According to r2SCAN+rVV10, MnNbSe3 [#11] (remark: doubtful: this method may have relaxed the cell to another structure than the given one) has a volume of the conventional unit cell (Z = 2) of 207.0 Å³.

At the r2SCAN level, CCuNSe [#186] shows a unit cell volume (8 atoms) of 156.4 Å³.

According to r2SCAN+U, CrFe2GaO6 [#146] has a cell volume (hexagonal axes, Z = 3) of 297.6 Å³ and a volume per atom of 9.920 Å³.

According to PET-OMat-S (machine-learned potential), ordered PdIn0.5Al1.5 [#42] has a volume of the conventional unit cell of 422.2 Å³ and a number of atoms in the cell of 24.

At the TM level, MgZrIrIn [F-43m] shows a unit-cell volume of 283.4 Å³, a number of formula units Z of 4 and a volume per atom of 17.72 Å³.

According to r2SCAN+U, NiCo2TeO6 [R3] has a volume of the conventional unit cell (hexagonal axes, Z = 3) of 320.7 Å³.

At the r2SCAN+SOC level, RbCd5 [P6/mmm] shows a conventional cell volume of 163.7 Å³, a number of formula units Z of 1 and a volume per atom of 27.29 Å³.

At the PBEsol level, rock-salt zirconium(III) nitride [#225] shows a cell volume of 94.28 Å³ and a number of formula units Z of 4.

According to PET-OMat-S (machine-learned potential), elemental rubidium [#229] has a cell volume (2 atoms) of 180.5 Å³.

According to r2SCAN, CoGa4RhSc2 [#38] has a cell volume (16 atoms) of 255.4 Å³.

According to PET-OMat-S (machine-learned potential), Ti3Si [Pm-3n] has a unit cell volume of 124.3 Å³ and a number of formula units Z of 2.

According to r2SCAN, As2NiRhY2 [#59] has a conventional cell volume (12 atoms) of 227.6 Å³ and a volume per atom of 18.97 Å³.

According to HSE06, BaGaInPd [#160] has a cell volume (hexagonal axes) of 327.3 Å³ and a number of atoms in the cell of 12.

According to PBEsol, MnNiRhZn [#47] has a conventional cell volume of 49.97 Å³ and a number of formula units Z of 1.

At the r2SCAN level, Ag4Si2Te5Se [Cm] shows a unit cell volume (24 atoms) of 706.7 Å³.

According to PBE, ordered TiSi0.625Ge0.375 [#6] has a volume of the conventional unit cell of 249.0 Å³ and a number of atoms in the cell of 16.

At the PBE level, Pd3Pt2RhSi3 [#38] shows a volume of the conventional unit cell (Z = 2) of 261.9 Å³.

According to PBEsol, CuGaHg2Se4 [#5] has a cell volume of 401.7 Å³, a number of atoms in the cell of 16 and a volume per atom of 25.10 Å³.

At the PET-OMat-S (machine-learned potential) level, AlGaS4Sr [#23] shows a cell volume V of 338.1 Å³, a number of formula units Z of 2 and a volume per atom of 24.15 Å³.

According to LDA, perfluoromethane phase II has a unit-cell volume (20 atoms) of 226.4 Å³.

At the r2SCAN+rVV10 level, AgAuBr6Cs2 [#139] shows a volume of the conventional unit cell of 656.8 Å³ and a number of formula units Z of 2.

At the PET-OMat-S (machine-learned potential) level, BeSe [P42/mnm] shows a cell volume V of 145.6 Å³ and a number of atoms in the cell of 8.

According to r2SCAN+U, MgTiB2O6 [C2/c] has a unit cell volume of 356.4 Å³ and a number of formula units Z of 4.

According to MACE-MPA-0 (machine-learned potential), GeN2OSi [#4] has a volume of the unit cell of 132.3 Å³, a number of formula units Z of 2 and a volume per atom of 13.23 Å³.